Simulation summary

Zr2AlC (R-3m); r²SCAN; r.m.s. band velocity at the Fermi level 0.61 ×10⁶ m/s; logarithmic average phonon frequency ω_log 16 meV; Allen–Dynes root-mean-square phonon frequency ω2 28 meV; electron-phonon coupling constant λ times mean square phonon energy 300 meV²; phonon energy at which the cumulative electron-phonon coupling λ(ω) reaches half its total 16 meV; phonon cutoff energy 73 meV